compound  symmetry  system  functional  frequency below which heat is carried in 100 nm grains (50%) [cm-1]  frequency below which heat is carried in 100 nm grains (90%) [cm-1]
ZrMgN<sub>2</sub>  R-3m, no. 166  at 300 K  r2SCAN  158  367
SnK<sub>8</sub>Sb<sub>4</sub>  Fd-3m, no. 227  at 300 K  r²SCAN+rVV10  27  84
K2Zn4Mn2Si4O15  Imm2  at 300 K  r²SCAN+U  60  181
Zn2GaPN4  I-4  at 600 K  r2SCAN  102  179
SnB<sub>2</sub>O<sub>3</sub>F<sub>2</sub>  P31m, no. 157  at 600 K  r²SCAN+rVV10  143  681